compound, method, remark, result
InGaSb2(100) [P-4m2] [zincblende (110)] on top of La2O2Se(0001) [P-3m1], r2SCAN+rVV10, -, W_sep 0.44 J m-2; closest atomic contact across the interface 2.14 angstrom; interfacial dipole energy 1.13 eV
CuAlSe2(110) [I-42d] on top of IrP3(110) [Im-3], r2SCAN+rVV10, -, W_sep 1.39 J m-2; closest atomic contact across the interface 2.28 angstrom; interfacial dipole energy 0.405 eV
I-42d CuInSe2(103) on I41/amd ScVO4(101), r2SCAN+rVV10, -, W_sep 0.69 J m-2; closest atomic contact across the interface 2.00 angstrom; interfacial dipole energy 1.51 eV
Fm-3m Al(100) on P63mc MoN(10-10), r2SCAN+rVV10, -, W_sep 3.28 J m-2; closest atomic contact across the interface 1.97 angstrom; contact potential difference (CPD) -0.0730 eV
RbErS2(10-14) [R-3m] on top of PbSe(110) [Fm-3m], r2SCAN+rVV10, -, W_sep 0.46 J m-2; closest atomic contact across the interface 2.95 angstrom; interfacial dipole energy -0.82 eV
In(110) [I4/mmm] on top of ZrB2(10-11) [P6/mmm], r2SCAN+rVV10, -, W_sep 1.85 J m-2; closest atomic contact across the interface 2.31 angstrom; contact potential difference (CPD) -0.10 eV
"P4/mbm V3B2(100) on Fm-3m Au(111), fit 4", r2SCAN+rVV10, -, W_sep 3.57 J m-2; closest atomic contact across the interface 2.16 angstrom; contact potential difference (CPD) -1.06 eV
MoSi2(101) [I4/mmm] on top of MgPSe3(0001) [R-3], r2SCAN+rVV10, this method failed a lab check: work of separation, W_sep 0.44 J m-2